Computed values

HSE run on RbNaPdC2 (P3m1) finished: volume of the unit cell = 117.4 Å³, number of formula units Z = 1
r²SCAN run on BeCuAlSe3 (Cm) finished: volume of the unit cell = 241.2 Å³, number of formula units Z = 2
GGA-PBEsol run on As2Te3 (arsenic tritelluride) (R-3c) finished: volume of the unit cell (hexagonal axes, 30 atoms) = 875.6 Å³, volume per atom = 29.19 Å³
LDA run on In4TeSeS2 (P3m1) finished: volume of the unit cell = 218.7 Å³, number of formula units Z = 1